At the r2SCAN level, Nb₃Fe₈Cu (R3m) (remark: metallic, and in good metals electrons carry most of the heat) shows a bulk over shear modulus of 1.76, a longitudinal sound speed of 5.76 km/s, a transverse sound speed of 3.27 km/s, a mean sound speed of 3.64 km/s, a Debye temperature of 459 K and a minimum lattice thermal conductivity of 1.2 W/(m K). At the r2SCAN level, chalcopyrite GaAlP₂ shows a bulk over shear modulus of 1.64, a longitudinal sound speed of 7.08 km/s, a transverse sound speed of 4.11 km/s, a mean sound speed of 4.56 km/s, a Debye temperature of 496 K and a minimum lattice thermal conductivity of 1.1 W/(m K). According to r2SCAN+rVV10, Sr₂CaIn₂As₄ (C2/m) has a bulk over shear modulus of 1.90, a longitudinal sound speed of 3.92 km/s, a transverse sound speed of 2.18 km/s, a mean sound speed of 2.43 km/s, a Debye temperature of 241 K and a minimum lattice thermal conductivity of 0.51 W/(m K). According to r2SCAN, ScPt₂B (P6₂22) (remark: metallic, and in good metals electrons carry most of the heat) has a bulk over shear modulus of 3.61, a longitudinal sound speed of 4.60 km/s, a transverse sound speed of 2.07 km/s, a mean sound speed of 2.33 km/s, a Debye temperature of 281 K and a minimum lattice thermal conductivity of 0.80 W/(m K). According to r2SCAN, Y₃Cu₂Ag₃ (P6̄2m) (remark: metallic, and in good metals electrons carry most of the heat) has a bulk over shear modulus of 2.93, a longitudinal sound speed of 3.94 km/s, a transverse sound speed of 1.91 km/s, a mean sound speed of 2.14 km/s, a Debye temperature of 231 K and a minimum lattice thermal conductivity of 0.57 W/(m K). At the r2SCAN level, zinc-blende BePo shows a bulk over shear modulus of 1.46, a longitudinal sound speed of 3.68 km/s, a transverse sound speed of 2.20 km/s, a mean sound speed of 2.43 km/s, a Debye temperature of 247 K and a minimum lattice thermal conductivity of 0.52 W/(m K). According to r2SCAN, LaCrO₄(OH) (P2₁/c) has a bulk over shear modulus of 2.85, a longitudinal sound speed of 5.01 km/s, a transverse sound speed of 2.45 km/s, a mean sound speed of 2.75 km/s, a Debye temperature of 347 K and a minimum lattice thermal conductivity of 0.99 W/(m K). According to r2SCAN, Y₃P₂S (Immm) (remark: metallic, and in good metals electrons carry most of the heat) has a bulk over shear modulus of 1.42, a longitudinal sound speed of 6.35 km/s, a transverse sound speed of 3.83 km/s, a mean sound speed of 4.23 km/s, a Debye temperature of 448 K and a minimum lattice thermal conductivity of 0.98 W/(m K). According to r2SCAN+rVV10, CaSn5Te6 (C2/m) has a bulk over shear modulus of 1.61, a longitudinal sound speed of 3.72 km/s, a transverse sound speed of 2.17 km/s, a mean sound speed of 2.40 km/s, a Debye temperature of 225 K and a minimum lattice thermal conductivity of 0.44 W/(m K). At the r2SCAN level, Ni₈In₂Se (P4/mmm) (remark: metallic, and in good metals electrons carry most of the heat) shows a bulk over shear modulus of 2.57, a longitudinal sound speed of 5.30 km/s, a transverse sound speed of 2.68 km/s, a mean sound speed of 3.00 km/s, a Debye temperature of 382 K and a minimum lattice thermal conductivity of 1.1 W/(m K). At the r2SCAN+rVV10 level, C₁₃H₁₅BrO₃ (P2₁) shows a bulk over shear modulus of 2.38, a longitudinal sound speed of 3.29 km/s, a transverse sound speed of 1.71 km/s, a mean sound speed of 1.91 km/s, a Debye temperature of 267 K and a minimum lattice thermal conductivity of 0.82 W/(m K). At the r2SCAN level, Ca₂NiCoN₂ (Pmmm) shows a bulk over shear modulus of 1.90, a longitudinal sound speed of 6.70 km/s, a transverse sound speed of 3.72 km/s, a mean sound speed of 4.15 km/s, a Debye temperature of 503 K and a minimum lattice thermal conductivity of 1.3 W/(m K). According to r2SCAN, Ba3Bi2O7 (I4/mmm) (remark: metallic, and in good metals electrons carry most of the heat) has a bulk over shear modulus of 2.02, a longitudinal sound speed of 4.85 km/s, a transverse sound speed of 2.65 km/s, a mean sound speed of 2.95 km/s, a Debye temperature of 338 K and a minimum lattice thermal conductivity of 0.83 W/(m K). At the r2SCAN level, Ti₄CuSi₄ (C2/m) (remark: metallic, and in good metals electrons carry most of the heat) shows a bulk over shear modulus of 1.55, a longitudinal sound speed of 7.87 km/s, a transverse sound speed of 4.63 km/s, a mean sound speed of 5.13 km/s, a Debye temperature of 627 K and a minimum lattice thermal conductivity of 1.6 W/(m K). According to r2SCAN, SrLa₂ZnO₅ (I4/mcm) has a bulk over shear modulus of 2.27, a longitudinal sound speed of 5.30 km/s, a transverse sound speed of 2.79 km/s, a mean sound speed of 3.12 km/s, a Debye temperature of 379 K and a minimum lattice thermal conductivity of 1.0 W/(m K). According to r2SCAN, Zr₂Cu₂Ga (P4/mbm) (remark: metallic, and in good metals electrons carry most of the heat) has a bulk over shear modulus of 2.63, a longitudinal sound speed of 5.13 km/s, a transverse sound speed of 2.58 km/s, a mean sound speed of 2.89 km/s, a Debye temperature of 335 K and a minimum lattice thermal conductivity of 0.87 W/(m K). According to r2SCAN, ZrTi₂NiIr₂Al₃ (Amm2) (remark: metallic, and in good metals electrons carry most of the heat) has a bulk over shear modulus of 1.97, a longitudinal sound speed of 5.89 km/s, a transverse sound speed of 3.24 km/s, a mean sound speed of 3.61 km/s, a Debye temperature of 432 K and a minimum lattice thermal conductivity of 1.1 W/(m K). At the r2SCAN level, CrFeAlB₂ (Amm2) (remark: metallic, and in good metals electrons carry most of the heat) shows a bulk over shear modulus of 1.34, a longitudinal sound speed of 8.80 km/s, a transverse sound speed of 5.38 km/s, a mean sound speed of 5.94 km/s, a Debye temperature of 844 K and a minimum lattice thermal conductivity of 2.5 W/(m K). At the r2SCAN level, CrSi (P213) (remark: metallic, and in good metals electrons carry most of the heat) shows a bulk over shear modulus of 1.41, a longitudinal sound speed of 7.58 km/s, a transverse sound speed of 4.58 km/s, a mean sound speed of 5.06 km/s, a Debye temperature of 652 K and a minimum lattice thermal conductivity of 1.7 W/(m K). At the r2SCAN level, AuSn₃P₂ (I4/mmm) (remark: metallic, and in good metals electrons carry most of the heat) shows a bulk over shear modulus of 2.36, a longitudinal sound speed of 4.04 km/s, a transverse sound speed of 2.10 km/s, a mean sound speed of 2.35 km/s, a Debye temperature of 250 K and a minimum lattice thermal conductivity of 0.59 W/(m K). At the r2SCAN level, FeCoNiAl (F-43m) (remark: metallic, and in good metals electrons carry most of the heat) shows a bulk over shear modulus of 1.94, a longitudinal sound speed of 6.57 km/s, a transverse sound speed of 3.63 km/s, a mean sound speed of 4.05 km/s, a Debye temperature of 531 K and a minimum lattice thermal conductivity of 1.5 W/(m K). According to r2SCAN, VCr₄Mn₅ (P4/mmm) (remark: metallic, and in good metals electrons carry most of the heat) has a bulk over shear modulus of 1.21, a longitudinal sound speed of 5.43 km/s, a transverse sound speed of 3.41 km/s, a mean sound speed of 3.75 km/s, a Debye temperature of 464 K and a minimum lattice thermal conductivity of 1.2 W/(m K). According to r2SCAN, FeCoAlSi (Pmmm) (remark: metallic, and in good metals electrons carry most of the heat) has a bulk over shear modulus of 1.46, a longitudinal sound speed of 8.14 km/s, a transverse sound speed of 4.88 km/s, a mean sound speed of 5.39 km/s, a Debye temperature of 730 K and a minimum lattice thermal conductivity of 2.1 W/(m K). At the r2SCAN+rVV10 level, Sn₃As₂Te₆ (R3̄m) shows a bulk over shear modulus of 1.53, a longitudinal sound speed of 3.46 km/s, a transverse sound speed of 2.05 km/s, a mean sound speed of 2.27 km/s, a Debye temperature of 218 K and a minimum lattice thermal conductivity of 0.44 W/(m K). According to r2SCAN+rVV10, Tl2PuO2Cl4 (C2/m) has a bulk over shear modulus of 2.90, a longitudinal sound speed of 2.31 km/s, a transverse sound speed of 1.12 km/s, a mean sound speed of 1.26 km/s, a Debye temperature of 129 K and a minimum lattice thermal conductivity of 0.30 W/(m K). According to r2SCAN, NiZnGa₄ (I4/mcm) (remark: metallic, and in good metals electrons carry most of the heat) has a bulk over shear modulus of 2.46, a longitudinal sound speed of 4.52 km/s, a transverse sound speed of 2.32 km/s, a mean sound speed of 2.60 km/s, a Debye temperature of 312 K and a minimum lattice thermal conductivity of 0.83 W/(m K). According to r2SCAN+rVV10, α-SnSe has a bulk over shear modulus of 1.56, a longitudinal sound speed of 3.06 km/s, a transverse sound speed of 1.80 km/s, a mean sound speed of 1.99 km/s, a Debye temperature of 197 K and a minimum lattice thermal conductivity of 0.41 W/(m K). When it is measured, the longitudinal speed of sound is 2717 m/s (α), the transverse speed of sound is 1250 m/s (ultrasonic pulse echo) and the Debye temperature is 210 K (orthorhombic, 80 K). At the r2SCAN level, Ti₂Fe₃Sn (P6₃/mmc) (remark: metallic, and in good metals electrons carry most of the heat) shows a bulk over shear modulus of 1.93, a longitudinal sound speed of 5.44 km/s, a transverse sound speed of 3.01 km/s, a mean sound speed of 3.36 km/s, a Debye temperature of 406 K and a minimum lattice thermal conductivity of 1.1 W/(m K). According to r2SCAN, Zr₃Ru (Immm) (remark: metallic, and in good metals electrons carry most of the heat) has a bulk over shear modulus of 1.99, a longitudinal sound speed of 5.06 km/s, a transverse sound speed of 2.78 km/s, a mean sound speed of 3.10 km/s, a Debye temperature of 339 K and a minimum lattice thermal conductivity of 0.80 W/(m K). According to r2SCAN+rVV10, Ga₄SnSb₂Te (I4̄2m) has a bulk over shear modulus of 1.67, a longitudinal sound speed of 4.08 km/s, a transverse sound speed of 2.35 km/s, a mean sound speed of 2.61 km/s, a Debye temperature of 253 K and a minimum lattice thermal conductivity of 0.52 W/(m K). At the r2SCAN level, Hf₄Fe₂Sn₅ (P2/m) (remark: metallic, and in good metals electrons carry most of the heat) shows a bulk over shear modulus of 2.19, a longitudinal sound speed of 3.91 km/s, a transverse sound speed of 2.08 km/s, a mean sound speed of 2.33 km/s, a Debye temperature of 254 K and a minimum lattice thermal conductivity of 0.60 W/(m K). According to r2SCAN+U, CaMo₂O₄ (Cmcm) has a bulk over shear modulus of 2.36, a longitudinal sound speed of 6.75 km/s, a transverse sound speed of 3.51 km/s, a mean sound speed of 3.93 km/s, a Debye temperature of 511 K and a minimum lattice thermal conductivity of 1.5 W/(m K).